DFT results

According to PET-OMat-S (machine-learned potential), a neutral Al vacancy (site 3 of 3) in Al3GaN4 (P3m1) (32-atom cell, from the pure elements) has a formation energy of 8.92 eV. At the AM05 level, a neutral vacancy on the Cs sublattice (site 1 of 2) in Cs3As2Cl9 (P-3m1, no. 164) (28-atom host supercell, chemical potentials taken from the elemental phases) (remark: doubtful: it includes the strain energy of another functional's geometry) shows a formation energy of 5.46 eV.